{"formula": "GeNb(PO4)3", "sg": "R3c", "xc": "r²SCAN", "electron mass (in the ab plane) [m_e]": 3.2, "electron mass (along c) [m_e]": 2.8}
{"formula": "tetragonal CaZrO3", "sg": "I4/mcm", "xc": "r2SCAN + spin-orbit coupling", "valence spin splitting [meV]": 0.00, "valence spin splitting coefficient α [eV Å]": 0.00, "conduction spin splitting [meV]": 0.00, "conduction spin splitting coefficient α [eV Å]": 0.00}
{"formula": "Sr2CaGa2P4", "sg": "P1", "case": "+0.5% uniaxial strain along [100]", "xc": "HSE06", "calculated band gap [eV]": 1.79}
{"formula": "ZrTi6Mo2", "sg": "P-3m1", "xc": "r²SCAN", "interband ε2 (0.5 eV)": 107, "interband ε2 (0.75 eV)": 80, "interband ε2 (1 eV)": 58, "interband ε2 (1.25 eV)": 46, "interband ε2 (1.5 eV)": 31, "interband ε2 (2 eV)": 18}
{"formula": "triclinic C14H14O2Se", "sg": "P-1", "xc": "r2SCAN+rVV10", "distance to the next valence band [eV]": 0.12}
{"formula": "amorphous ZrSiO4", "case": "H on O's site", "xc": "HSE06", "remark": "this method failed its lab check; a learned potential made the glass; the carrier often lies away from the defect", "standard deviation over sites of the transition level above valence band (+1/0) [eV]": 0.16, "standard deviation over sites of the transition level above valence band (+1/-1) [eV]": 0.18}
{"formula": "monoclinic AgPO3", "sg": "P21/c", "xc": "r2SCAN shifted to the HSE06 gap", "refractive index at 589 nm (along b)": 1.74, "refractive index at 589 nm (at 35° from c)": 1.75, "refractive index at 589 nm (at 15° from a)": 1.80}
{"formula": "Fe2CoNi3", "sg": "P-3m1", "case": "(10-10) surface, 8.5 Å film", "xc": "LDA", "calculated band gap [eV]": 0.00}
{"formula": "NaCl(100) on top of ZnSe2(100)", "xc": "r2SCAN+rVV10", "work of separation [J/m²]": 0.201, "shortest distance across [Å]": 3.30, "interface dipole [eV]": -0.129}
{"formula": "cubic Ca8Co", "sg": "Fm-3m", "xc": "LDA", "remark": "doubtful: it includes the strain energy of another functional's geometry", "formation energy [eV per atom]": 0.06}
{"formula": "tetragonal Nb2FeNiSn2", "sg": "I-42d", "xc": "PBEsol", "formation energy [eV per atom]": -0.32}
{"formula": "amorphous Se65S21Ge14", "xc": "r2SCAN+rVV10", "remark": "a learned potential made the glass", "density [g/cm³]": 3.726, "Young's modulus [GPa]": 10.645, "mean coordination": 2.280, "mean bond length [Å]": 2.318, "formation energy [eV/atom]": -0.040}
{"formula": "orthorhombic Ir5Pd", "sg": "Cmmm", "xc": "r²SCAN", "states at Fermi level with spin-orbit coupling [per eV per atom]": 1.08}
{"formula": "TaVN2", "sg": "Pmma", "xc": "HSE12+SOC", "calculated band gap [eV]": 0.00}
{"formula": "CaTiW(PO4)3", "sg": "Cc", "xc": "r2SCAN+U", "elastic constant (C44) [GPa]": 49.9, "elastic constant (C55) [GPa]": 48.8, "elastic constant (C66) [GPa]": 34.1, "elastic constant (C15) [GPa]": -6.0, "elastic constant (C25) [GPa]": 10.0, "elastic constant (C35) [GPa]": -0.8}
{"formula": "TaNbSe4", "sg": "P-6m2", "xc": "r2SCAN+rVV10", "permittivity at 633 nm (ε1)": 10, "permittivity at 633 nm (ε2)": 5.1}
{"formula": "ScTi2In4", "sg": "I4/mmm", "xc": "r²SCAN", "mean Bader basin volume (Sc) [Å³]": 14.0, "mean Bader basin volume (Ti) [Å³]": 13.6, "mean Bader basin volume (In) [Å³]": 26.8}
{"formula": "triclinic C48H20I4", "sg": "P-1", "xc": "PET-MAD-S 1.6+D3(BJ) (machine-learned potential)", "remark": "without LO-TO splitting", "highest zone-center phonon frequency [cm⁻¹]": 3226}
{"formula": "RbPo", "sg": "Pbam", "xc": "r2SCAN shifted to the HSE06 gap + spin-orbit coupling", "refractive index at 589 nm (along a)": 2.26, "refractive index at 589 nm (along b)": 1.99, "refractive index at 589 nm (along c)": 2.28}
{"formula": "tetragonal Ba2ZnIn", "sg": "P4/mmm", "xc": "r²SCAN", "nearest neighbours (Ba–In) [Å]": 3.63, "nearest neighbours (Ba–Zn) [Å]": 3.63}
{"formula": "orthorhombic Ni2Ir", "sg": "Cmcm", "xc": "r²SCAN", "calculated band gap [eV]": 0.00}
{"formula": "VB(010) on top of Ti2C(100)", "xc": "r2SCAN+rVV10", "work of separation [J/m²]": 6.23, "shortest distance across [Å]": 1.99, "contact potential [eV]": -0.10}
{"formula": "Sr3In8Sn3", "sg": "Immm", "xc": "r²SCAN", "wavelength (dip in reflectance) [nm]": 630, "reflectance (dip in reflectance) [%]": 65}
{"formula": "hexagonal Ir", "sg": "P63/mmc", "xc": "PBEsol + spin-orbit coupling", "resistivity at 300 K (a) [μΩ cm]": 8.8, "resistivity at 300 K (c) [μΩ cm]": 11, "lab value": "Ir (ccp, Fm-3m): resistivity = 4.71 μΩ cm (273 K); Ir (fcc, Fm-3m): resistivity = 5.3 μΩ cm (273 K)"}